compound & space group & method & reflectance (λ = 450 nm) [%] & reflectance (λ = 550 nm) [%] & reflectance (λ = 633 nm) [%] & reflectance (λ = 650 nm) [%] \\
\hline
Cu$_5$SrSi$_2$ & Immm & r2SCAN & 37 & 54 & 66 & 67 \\
YSr$_4$S$_5$ & I4/m & r2SCAN+rVV10 & 12 & 8 & 5 & 4 \\
Y4SiSeS2 & P2/m & r2SCAN & 26 & 30 & 28 & 27 \\
RhRuKAs$_2$ & I$\bar{4}$m2 & r2SCAN & 42 & 44 & 41 & 41 \\
ordered RuGe$_{0.2}$Si$_{0.8}$ & P4/mmm & r2SCAN & 43 & 40 & 40 & 40 \\
Mg4In3 & I4/mmm & r2SCAN & 87 & 87 & 86 & 86 \\
Zn$_6$Ag$_6$Y & Immm & r2SCAN & 60 & 74 & 76 & 76 \\
CaRhIrSi2 & I-4m2 & r2SCAN & 38 & 48 & 50 & 51 \\
GaInY$_4$O & Cmcm & r2SCAN & 43 & 46 & 51 & 51 \\
ZnPt$_2$ & Pnma & r2SCAN & 60 & 67 & 67 & 68 \\
SnRu$_2$Sc & P4/mmm & r2SCAN & 42 & 48 & 45 & 44 \\
Mg3Pt12Ga & P4/mmm & r2SCAN & 65 & 67 & 59 & 59 \\
AuCo$_2$FeN & P4/mmm & r2SCAN & 48 & 50 & 49 & 49 \\
MgZn5Ga8 & I-4 & r2SCAN & 79 & 78 & 77 & 77 \\
Sn$_4$In$_{15}$Ca & P4/mmm & r2SCAN & 86 & 87 & 87 & 86 \\
FrAuSn2 & Cmcm & r2SCAN & 46 & 45 & 46 & 45 \\
Pt$_9$Sc$_2$Y & P4/mmm & r2SCAN & 64 & 61 & 53 & 52 \\
Cu$_{10}$HfCa & Pmmm & r2SCAN & 53 & 61 & 67 & 68 \\
AuCa$_3$Sr & P2$_1$/m & r2SCAN & 60 & 65 & 70 & 71 \\
Ir$_7$Nb & Fm$\bar{3}$m & r2SCAN & 67 & 69 & 69 & 68 \\
GaCuSrGe$_2$ & I$\bar{4}$m2 & r2SCAN & 56 & 56 & 52 & 51 \\
IrPt4Cu3 & I4/mmm & r2SCAN & 68 & 70 & 72 & 73 \\
NiMg$_3$La & P2$_1$/m & r2SCAN & 62 & 63 & 65 & 65 \\
CaYRh4 & F-43m & r2SCAN & 55 & 64 & 73 & 74 \\